Computed values

formula & symmetry & functional & result \\
\hline
Tb3Al & Pm-3m & DFT (r2SCAN) & nearest neighbours (Tb–Al) 3.36 Å; nearest neighbours (Tb–Tb) 3.36 Å \\
triclinic CsCrUS₄ & P1̄ & r²SCAN+rVV10 & nearest neighbours (Cr–S) 2.25 Å; nearest neighbours (U–S) 2.67 Å; nearest neighbours (Cs–S) 3.37 Å \\
Ti2RhGe2 & C2/m & DFT (r2SCAN) & nearest neighbours (Rh–Ge) 2.37 Å; nearest neighbours (Ti–Ge) 2.61 Å \\
C12H11N3O3 & P-1 & r²SCAN+rVV10 & nearest neighbours (H–N) 1.03 Å; nearest neighbours (C–H) 1.08 Å; nearest neighbours (C–N) 1.16 Å; nearest neighbours (C–O) 1.22 Å; nearest neighbours (N–N) 1.30 Å; nearest neighbours (C–C) 1.38 Å \\
K2ReBrCl6 & P1 & r²SCAN+rVV10 & nearest neighbours (Re–Cl) 2.29 Å; nearest neighbours (K–Cl) 3.08 Å; nearest neighbours (Br–Cl) 3.09 Å \\
NaPuVBr6 & P-31c & r²SCAN+U+rVV10 & nearest neighbours (V–Br) 2.66 Å; nearest neighbours (Pu–Br) 2.87 Å; nearest neighbours (Na–Br) 2.95 Å \\
orthorhombic Ba₃Ag₂Zn & Pnma & DFT (r2SCAN) & nearest neighbours (Ag–Zn) 2.71 Å; nearest neighbours (Ba–Zn) 3.38 Å \\
cubic RbAg₄Cu₃F₁₂ & Im3̄ & DFT (r2SCAN) & nearest neighbours (Cu–F) 1.89 Å; nearest neighbours (Ag–F) 2.35 Å; nearest neighbours (Rb–F) 3.11 Å \\
orthorhombic W₂O₅ (ditungsten pentoxide) & Cmmm & r²SCAN+U & nearest neighbours (W–O) 1.87 Å \\
hexagonal Cu₆AlSn & P6̄m2 & DFT (r2SCAN) & nearest neighbours (Cu–Cu) 2.52 Å; nearest neighbours (Cu–Al) 2.62 Å; nearest neighbours (Cu–Sn) 2.67 Å \\
rhombohedral NiPd₃As₈ & R3̄ & DFT (r2SCAN) & nearest neighbours (As–As) 2.40 Å; nearest neighbours (Ni–As) 2.42 Å; nearest neighbours (Pd–As) 2.49 Å \\
monoclinic Sn₄SiAs₆ & Cc & r²SCAN+rVV10 & nearest neighbours (Si–As) 2.32 Å; nearest neighbours (Sn–As) 2.63 Å \\
hexagonal Ta₂Fe₃Sn & P6₃/mmc & DFT (r2SCAN) & nearest neighbours (Fe–Fe) 2.34 Å; nearest neighbours (Fe–Sn) 2.59 Å; nearest neighbours (Ta–Fe) 2.92 Å \\
Cu2CdSnTe4 & I-42m & r²SCAN+rVV10 & nearest neighbours (Cu–Te) 2.57 Å; nearest neighbours (Sn–Te) 2.79 Å; nearest neighbours (Cd–Te) 2.82 Å \\
tetragonal BaNbNiAs₂ & I4̄m2 & DFT (r2SCAN) & nearest neighbours (Nb–As) 2.51 Å; nearest neighbours (Ni–As) 2.51 Å; nearest neighbours (Ba–As) 3.45 Å \\
CsNa2PuCl6 & R3 & r²SCAN+U & nearest neighbours (Pu–Cl) 2.74 Å; nearest neighbours (Na–Cl) 2.75 Å; nearest neighbours (Cs–Cl) 3.37 Å \\
monoclinic La₄Co₂Cd₃ & P2/m & DFT (r2SCAN) & nearest neighbours (Co–Co) 2.36 Å; nearest neighbours (La–Co) 2.87 Å; nearest neighbours (Cd–Cd) 3.06 Å; nearest neighbours (Co–Cd) 3.12 Å \\
triclinic C₂₁H₁₆O & P1̄ & r²SCAN+rVV10 & nearest neighbours (C–H) 1.08 Å; nearest neighbours (C–C) 1.37 Å; nearest neighbours (C–O) 1.37 Å \\
rhombohedral Ca₂Ni₁₅Zn₂ & R3̄m & DFT (r2SCAN) & nearest neighbours (Ni–Ni) 2.36 Å; nearest neighbours (Zn–Zn) 2.44 Å; nearest neighbours (Ca–Ni) 2.95 Å \\
Rb3AgMn2Br9 & P-3m1 & r²SCAN+U+rVV10 & nearest neighbours (Mn–Br) 2.59 Å; nearest neighbours (Ag–Br) 2.72 Å; nearest neighbours (Rb–Br) 3.74 Å \\
tetragonal RbKCl₂F₂ & I4mm & DFT (r2SCAN) & nearest neighbours (Cl–Cl) 2.09 Å; nearest neighbours (Cl–F) 2.31 Å; nearest neighbours (K–F) 2.58 Å; nearest neighbours (Rb–F) 2.77 Å \\
rhombohedral Ba₃Yb₄O₉ & R3 & DFT (r2SCAN) & nearest neighbours (Yb–O) 2.18 Å; nearest neighbours (Ba–O) 2.68 Å \\
orthorhombic YBi₃O₄Cl₄ & Pmm2 & r²SCAN+rVV10 & nearest neighbours (Bi–O) 2.26 Å; nearest neighbours (Y–O) 2.30 Å; nearest neighbours (Y–Cl) 2.90 Å; nearest neighbours (Bi–Cl) 3.05 Å \\
monoclinic NaNd₂OsO₆ & P2₁/c & DFT (r2SCAN) & nearest neighbours (Os–O) 1.96 Å; nearest neighbours (Na–O) 2.26 Å; nearest neighbours (Nd–O) 2.34 Å \\
CeAgTeSe & R-3m & r²SCAN+rVV10 & nearest neighbours (Ag–Te) 2.87 Å; nearest neighbours (Ce–Se) 2.88 Å \\
monoclinic Sr₂MgReO₆ & C2/m & DFT (r2SCAN) & nearest neighbours (Re–O) 1.91 Å; nearest neighbours (Mg–O) 2.05 Å; nearest neighbours (Sr–O) 2.58 Å \\
CoPd2O6 & P-31m & r²SCAN+U+rVV10 & nearest neighbours (Co–O) 1.90 Å; nearest neighbours (Pd–O) 1.99 Å \\
tetragonal Rb₄YPu₃O₁₂ & I4/mmm & DFT (r2SCAN) & nearest neighbours (Pu–O) 2.00 Å; nearest neighbours (Y–O) 2.26 Å; nearest neighbours (Rb–O) 3.04 Å \\
orthorhombic CuTiTaS₄ & Imma & DFT (r2SCAN) & nearest neighbours (Cu–S) 2.23 Å; nearest neighbours (Ti–S) 2.46 Å; nearest neighbours (Ta–S) 2.47 Å \\
monoclinic CaZnGe₂ & P2₁/m & DFT (r2SCAN) & nearest neighbours (Zn–Ge) 2.43 Å; nearest neighbours (Ca–Ge) 3.05 Å \\
B19′ ZrCu martensite & - & DFT (r2SCAN) & nearest neighbours (Cu–Cu) 2.54 Å; nearest neighbours (Zr–Cu) 2.72 Å \\
Ce2NSCl2 & Pmc21 & r²SCAN+rVV10 & nearest neighbours (Ce–N) 2.21 Å; nearest neighbours (Ce–S) 2.82 Å; nearest neighbours (Ce–Cl) 2.85 Å \\